DFT results

| crystal | space group | functional | result |
|---|---|---|---|
| Zn2Si2P3As | C2 | DFT (PBEsol) | unit cell volume (16 atoms) 308.9 Å³ |
| GaAl2As2Sb | Imm2 | PBEsol+D3(BJ) | unit cell volume (Z = 2) 293.9 Å³ |
| RuRhAl4 | Cmmm | r2SCAN meta-GGA | unit cell volume 166.0 Å³; number of formula units Z 2 |
| Mo2B9P13 | R3m | r2SCAN meta-GGA | unit cell volume (hexagonal axes, 72 atoms) 920.9 Å³; volume per atom 12.79 Å³ |
| BaZnOS | P3m1 | DFT (PBEsol) | unit cell volume (4 atoms) 83.23 Å³; volume per atom 20.81 Å³ |
| Sr2AgPtO6 | P2_1/c | r2SCAN meta-GGA | unit cell volume 268.0 Å³; number of formula units Z 2 |
| LuPd2Si2 | I4/mmm | SevenNet-l3i5 (machine-learned potential) | unit cell volume (Z = 2) 168.7 Å³ |
| zircon-type BiVO4 | - | r2SCAN meta-GGA | unit cell volume 344.8 Å³; number of atoms in the cell 24 |
| Ta3NbZn12 | P-6m2 | DFT (PBEsol) | unit cell volume 243.1 Å³; number of formula units Z 1; volume per atom 15.19 Å³ |
| AlGa2N3 | Imm2 | rev-vdW-DF2 | unit cell volume 134.7 Å³; number of formula units Z 2 |
| Heusler TiCu2Al | - | DFT-LDA | unit cell volume (16 atoms) 205.2 Å³ |
| RhPd4Ga2Al4 | P-3m1 | r2SCAN meta-GGA | unit cell volume (Z = 1) 163.9 Å³ |
| Sc2SbSe | Pmmn | PET-OMAD-S (machine-learned potential) | unit cell volume 180.6 Å³; number of formula units Z 2 |
| Mo3S2Te4 | P3m1 | DFT-LDA | unit cell volume (Z = 1) 193.6 Å³ |
| NbCu2 | P6/mmm | r2SCAN+rVV10 | unit cell volume (3 atoms) 40.79 Å³ |
| ordered Na0.25Li1.75O | P-43m | DFT (PBE) | unit cell volume (12 atoms) 109.4 Å³; volume per atom 9.115 Å³ |
| NiHg7OF | C2/m | r2SCAN meta-GGA | unit cell volume (Z = 4) 828.4 Å³ |
| Pr2CuN3 | Immm | SevenNet-0 (machine-learned potential) | unit cell volume 175.3 Å³; number of atoms in the cell 12; volume per atom 14.60 Å³ |
| ordered Si0.5Ge0.5 | Cm | PET-OMAD-S (machine-learned potential) | unit cell volume (12 atoms) 254.9 Å³; volume per atom 21.24 Å³ |
| CuAlW2O8 | C2/c | PET-MAD-S 1.6 (machine-learned potential) | unit cell volume 499.6 Å³; number of atoms in the cell 48; volume per atom 10.41 Å³ |
| Mo2GaC | R3m | rev-vdW-DF2 | unit cell volume (hexagonal axes) 157.7 Å³; number of formula units Z 3 |
| ordered Cs0.5Rb0.5H | P4/mmm | PET-OMAD-S (machine-learned potential) | unit cell volume (4 atoms) 114.2 Å³; volume per atom 28.55 Å³ |
| CdHgSeTe | Pm | HSE06 hybrid DFT | unit cell volume 258.1 Å³; number of formula units Z 2 |
| Ga2AlN2As | Imm2 | DFT (PBEsol) | unit cell volume 170.6 Å³; number of formula units Z 2 |